DFT results

r2SCAN predicts that orthorhombic Sc2Ni3 (space group Immm) has a shortest Ni–Ni distance of 2.34 Å and a nearest-neighbour bond length d(Sc–Ni) of 2.59 Å.